Simulation summary

| formula | symmetry | system | theory | remark | result |
|---|---|---|---|---|---|
| Cs₄La₃PuS₈ | #166 | - | r2SCAN+rVV10 | - | electron density of states mass 8.4 m_e; effective density of conduction states at 300 K 6.1e+20 per cm³; distance to the next conduction band of its spin 0.00 eV; distance to the conduction bottom of the other spin 0.34 eV; hole density of states mass 11 m_e; effective density of valence states at 300 K 9.5e+20 per cm³ |
| Sc₂AgAu₂ | #127 | - | DFT-r2SCAN | - | interband ε2 (3 eV) 8.1; interband ε2 (5 eV) 8.0 |
| ScInGa₂N₄ | #166 | (0001) in-plane biaxial strain of +1.2% | DFT-PBEsol | - | volume 10.8 Å³/atom |
| NaUNpS4 | Imma | - | r2SCAN+rVV10 | - | energy above hull 93 meV/atom; cohesive energy 5.28 eV/atom; density 5.33 g/cm³; formation energy with spin-orbit coupling -1.777 eV/atom |
| Sr₂GaTaO₆ | #87 | - | r2SCAN with the gap of HSE06, with independent particles | - | film's extinction coefficient k at 193 nm 0.61; film's refractive index n at 193 nm 3.04 |
| Ru₅Si₃(010) (Pbam) deposited on Ta₂GaC(0001) (P6₃/mmc) | - | - | r2SCAN+rVV10 | - | work of separation 5.35 J/m²; shortest distance across 2.48 Å; contact potential -0.40 eV |
| inverse spinel NiFe₂O₄ | #74 | - | r2SCAN+U | the highest polar mode's | TO phonon at Γ 680 cm⁻¹ |
| Ba₄InO | - | (001) thin film, ~9 Å thick, indexed on the ordered crystal's axes, outermost Ba replaced by Sr | rev-vdW-DF2 | - | work function 2.20 eV |
| ZrNbTi₂N₄ | #25 | - | AM05 | doubtful: it includes the strain energy of another functional's geometry | formation energy -1.84 eV/atom |
| K₂AgNbS₄ (001) | #70 | against: InP | band alignment (HSE06, as a correction to r2SCAN+rVV10) | about 0.7 eV less on a face of like energy | barrier for holes from InP by HSE06 at the most stable face -0.08 eV; limiting barrier from InP by HSE06 -0.08 eV |
| Y₆Pt₅Cu | #71 | - | DFT-r2SCAN | - | electrons per atom (filled shells, Y 4d) 2.1; band centre from the Fermi level (filled shells, Y 4d) -2.89 eV; electrons per atom (filled shells, Pt 5d) 9.0; band centre from the Fermi level (filled shells, Pt 5d) -3.53 eV; electrons per atom (filled shells, Cu 3d) 9.7; band centre from the Fermi level (filled shells, Cu 3d) -3.05 eV |
| BaSrHgSn | F-43m | - | phonons at Γ and the response to a field (r2SCAN) | - | static permittivity, as AMSET was given it 63.5; polar phonon's effective energy 11 meV |
| In₂Ga₂S₃Te | #156 | - | r2SCAN+D3(BJ) | - | volume 26.2 Å³/atom |
| TlCuO | I4/m | - | r2SCAN+U | - | net magnetic moment 0.00 μB/atom |
| BiTeBr on MgAl2S4 | - | - | r2SCAN+rVV10 | - | binding energy 10.5 meV/Å²; spacing 3.39 Å; interface dipole 0.0311 eV |
| La₃LuO₆ | #6 | - | DD-r2SCANH | - | theoretical widest gap near the Fermi level 6.112 eV; theoretical gap between filled and empty levels 6.112 eV |
| P41212 MgAs4(103) on F-43m ZnS(110) | - | - | r2SCAN+rVV10 with HSE06 band edges | - | valence offset (film less substrate) 1.58 eV; conduction offset (film less substrate) -0.424 eV |
| Cu₅S₄ | #121 | - | r2SCAN+rVV10 | - | density 5.10 g/cm³; energy above competing phases 8 meV/atom; cohesive energy 3.93 eV/atom; states at Fermi level 0.63 per eV per atom |
| Rh₂IrZn₅ | #139 | - | DFT-r2SCAN | - | field gradient Vzz (Rh) 6.38 ×10²¹ V/m²; field gradient's asymmetry (Rh) 0.15 |
| Rb2BaNp2S7 | I4/mmm | - | r2SCAN+rVV10 | - | electron density of states mass 4.9 m_e; effective density of conduction states at 300 K 2.7e+20 per cm³; distance to the next conduction band of its spin 0.11 eV; hole mass 1.5 m_e; hole density of states mass 2.1 m_e; effective density of valence states at 300 K 7.5e+19 per cm³ |
| Fe₇Al₁₂ | #2 | - | DFT-r2SCAN | - | elongation of the equilibrium shape 1.06; flatness of the equilibrium shape 1.04; share of the equilibrium shape on its main form of face 10 %; mean surface energy of the equilibrium shape 1.765 J/m²; formation energy of a 5 nm particle -0.042 eV per atom; sphericity of the equilibrium shape 0.96 |
| ordered Mg₀.₆Zn₀.₄O | #139 | under 3 GPa | DFT-PBEsol | - | volume 9.4 Å³/atom |
| Ta₂Mo₃IrAl₂ | #99 | - | MACE-MPA-0 (machine-learned potential) | - | bulk modulus 198 GPa |
| Fe₇Ga | #139 | (110) in-plane biaxial strain of -1.5% | DFT-HSE06 | - | net magnetic moment 2.52 μB/atom |